| crystal | space group | functional | result |
|---|---|---|---|
| Sc2Hf3Co2 | C2/m | r2SCAN | electric field gradient Vzz at Sc 1.08 ×10²¹ V/m²; asymmetry parameter of the electric field gradient at Sc 0.49; size of the Sc NMR quadrupolar coupling CQ 5.73 MHz; highest-frequency Sc NQR line 1.20 MHz; electric field gradient Vzz at Co 5.06 ×10²¹ V/m²; asymmetry parameter of the electric field gradient at Co 0.42 |
| Zn3YSi | I4mm, No. 107 | r2SCAN | electric field gradient Vzz at Y 4.12 ×10²¹ V/m²; asymmetry parameter of the electric field gradient at Y 0.00; electric field gradient Vzz at Si 0.45 ×10²¹ V/m²; asymmetry parameter of the electric field gradient at Si 0.00 |
| ZnPbNaCl5 | C2/c, No. 15 | r²SCAN+rVV10 | electric field gradient Vzz at Zn -1.99 ×10²¹ V/m²; asymmetry parameter of the electric field gradient at Zn 0.72; size of the Zn NMR quadrupolar coupling CQ 5.87 MHz; highest-frequency Zn NQR line 1.63 MHz |
| MgYSi2 | I41/amd, No. 141 | r2SCAN | electric field gradient Vzz at Y 1.01 ×10²¹ V/m²; asymmetry parameter of the electric field gradient at Y 0.21; electric field gradient Vzz at Mg 0.42 ×10²¹ V/m²; asymmetry parameter of the electric field gradient at Mg 0.16; size of the Mg NMR quadrupolar coupling CQ 2.03 MHz; highest-frequency Mg NQR line 0.605 MHz |
| C14H14N2O | P-1, No. 2 | r²SCAN+rVV10 | electric field gradient Vzz at O -13.4 ×10²¹ V/m²; asymmetry parameter of the electric field gradient at O 0.40; size of the O NMR quadrupolar coupling CQ 8.32 MHz; highest-frequency O NQR line 2.42 MHz |
| InBaN | C2/m, No. 12 | r²SCAN+rVV10 | electric field gradient Vzz at Ba 9.85 ×10²¹ V/m²; asymmetry parameter of the electric field gradient at Ba 0.91; size of the Ba NMR quadrupolar coupling CQ 56.2 MHz; highest-frequency Ba NQR line 31.7 MHz; electric field gradient Vzz at In 8.38 ×10²¹ V/m²; asymmetry parameter of the electric field gradient at In 0.30 |
| MgNiSi2 | P21/m | r2SCAN | electric field gradient Vzz at Mg 1.13 ×10²¹ V/m²; asymmetry parameter of the electric field gradient at Mg 0.07; size of the Mg NMR quadrupolar coupling CQ 5.42 MHz; highest-frequency Mg NQR line 1.62 MHz; electric field gradient Vzz at Ni -3.91 ×10²¹ V/m²; asymmetry parameter of the electric field gradient at Ni 0.26 |
| FeMnB | Pnma, No. 62 | r2SCAN | electric field gradient Vzz at B -0.41 ×10²¹ V/m²; asymmetry parameter of the electric field gradient at B 0.90; size of the B NMR quadrupolar coupling CQ 0.402 MHz; highest-frequency B NQR line 0.227 MHz |
| Ir3Ni2Co3 | C2/m, No. 12 | r2SCAN | electric field gradient Vzz at Ni 1.13 ×10²¹ V/m²; size of the Ni NMR quadrupolar coupling CQ 4.44 MHz; highest-frequency Ni NQR line 2.22 MHz |
| TiCaSb3 | Pbcm, No. 57 | r²SCAN+rVV10 | electric field gradient Vzz at Ca -0.58 ×10²¹ V/m²; asymmetry parameter of the electric field gradient at Ca 0.24; size of the Ca NMR quadrupolar coupling CQ 0.570 MHz; highest-frequency Ca NQR line 0.121 MHz; electric field gradient Vzz at Ti -2.90 ×10²¹ V/m²; asymmetry parameter of the electric field gradient at Ti 0.17 |
| AlNi9Ta2 | P4/mmm, No. 123 | r2SCAN | electric field gradient Vzz at Ta 1.58 ×10²¹ V/m²; asymmetry parameter of the electric field gradient at Ta 0.00; size of the Ta NMR quadrupolar coupling CQ 121 MHz; highest-frequency Ta NQR line 26.0 MHz; electric field gradient Vzz at Al -0.07 ×10²¹ V/m²; asymmetry parameter of the electric field gradient at Al 0.00 |
| Zn2Au8Ag3 | Cmmm, No. 65 | r2SCAN | electric field gradient Vzz at Zn -4.05 ×10²¹ V/m²; asymmetry parameter of the electric field gradient at Zn 0.25; size of the Zn NMR quadrupolar coupling CQ 11.9 MHz; highest-frequency Zn NQR line 3.54 MHz |
| Nd2Zn6Ge3 | P-62m | r2SCAN | electric field gradient Vzz at Ge 3.44 ×10²¹ V/m²; asymmetry parameter of the electric field gradient at Ge 0.29; size of the Ge NMR quadrupolar coupling CQ 16.3 MHz; highest-frequency Ge NQR line 2.70 MHz |
| Bi4PtPdSr2 | Amm2, No. 38 | r²SCAN+rVV10 | electric field gradient Vzz at Pd 2.17 ×10²¹ V/m²; asymmetry parameter of the electric field gradient at Pd 0.87; size of the Pd NMR quadrupolar coupling CQ 34.6 MHz; highest-frequency Pd NQR line 9.34 MHz |
| SnSrSi3O9 | P-6c2, No. 188 | r2SCAN | electric field gradient Vzz at Sr 7.89 ×10²¹ V/m²; asymmetry parameter of the electric field gradient at Sr 0.00; size of the Sr NMR quadrupolar coupling CQ 58.2 MHz; highest-frequency Sr NQR line 9.70 MHz; electric field gradient Vzz at Sn -0.20 ×10²¹ V/m²; asymmetry parameter of the electric field gradient at Sn 0.00 |
| Al2RhCoFe2Hf2 | P-4m2, No. 115 | r2SCAN | electric field gradient Vzz at Hf 3.09 ×10²¹ V/m²; asymmetry parameter of the electric field gradient at Hf 0.91; size of the Hf NMR quadrupolar coupling CQ 252 MHz; highest-frequency Hf NQR line 49.2 MHz; electric field gradient Vzz at Co -0.58 ×10²¹ V/m²; asymmetry parameter of the electric field gradient at Co 0.00 |
| Zn11CuZr | C2/m, No. 12 | r2SCAN | electric field gradient Vzz at Zr -1.30 ×10²¹ V/m²; asymmetry parameter of the electric field gradient at Zr 0.11; size of the Zr NMR quadrupolar coupling CQ 5.53 MHz; highest-frequency Zr NQR line 1.65 MHz; electric field gradient Vzz at Cu -1.17 ×10²¹ V/m²; asymmetry parameter of the electric field gradient at Cu 0.53 |
| Nb2AmFrO7 | Pmc21, No. 26 | r2SCAN | electric field gradient Vzz at Fr 3.00 ×10²¹ V/m²; asymmetry parameter of the electric field gradient at Fr 0.02; electric field gradient Vzz at Nb -4.16 ×10²¹ V/m²; asymmetry parameter of the electric field gradient at Nb 0.40; size of the Nb NMR quadrupolar coupling CQ 32.2 MHz; highest-frequency Nb NQR line 5.29 MHz |
| Au6ZrSc | Pmm2, No. 25 | r2SCAN | electric field gradient Vzz at Sc 0.46 ×10²¹ V/m²; asymmetry parameter of the electric field gradient at Sc 0.85; size of the Sc NMR quadrupolar coupling CQ 2.42 MHz; highest-frequency Sc NQR line 0.479 MHz; electric field gradient Vzz at Zr 0.62 ×10²¹ V/m²; asymmetry parameter of the electric field gradient at Zr 0.75 |
| GaIrNb2 | Pmmm, No. 47 | r2SCAN | electric field gradient Vzz at Nb -3.36 ×10²¹ V/m²; asymmetry parameter of the electric field gradient at Nb 0.59; size of the Nb NMR quadrupolar coupling CQ 26.0 MHz; highest-frequency Nb NQR line 4.20 MHz; electric field gradient Vzz at Ga 6.16 ×10²¹ V/m²; asymmetry parameter of the electric field gradient at Ga 1 |
| Li5BrO6 | C2/m, No. 12 | r2SCAN | electric field gradient Vzz at Br -0.87 ×10²¹ V/m²; asymmetry parameter of the electric field gradient at Br 0.47; size of the Br NMR quadrupolar coupling CQ 6.47 MHz; highest-frequency Br NQR line 3.35 MHz |
| K3EuGe3O10H2 | Pnma, No. 62 | r2SCAN | electric field gradient Vzz at H 2.69 ×10²¹ V/m²; asymmetry parameter of the electric field gradient at H 0.10; size of the H NMR quadrupolar coupling CQ 0.186 MHz; highest-frequency H NQR line 0.144 MHz |
| KRb4F6 | R-3c, No. 167 | r2SCAN | electric field gradient Vzz at K -0.09 ×10²¹ V/m²; asymmetry parameter of the electric field gradient at K 0.00; size of the K NMR quadrupolar coupling CQ 0.131 MHz; highest-frequency K NQR line 0.066 MHz; electric field gradient Vzz at F 7.82 ×10²¹ V/m²; asymmetry parameter of the electric field gradient at F 0.13 |
| WAc3O7 | Cmcm, No. 63 | r²SCAN+U | electric field gradient Vzz at W -22.7 ×10²¹ V/m²; asymmetry parameter of the electric field gradient at W 0.40 |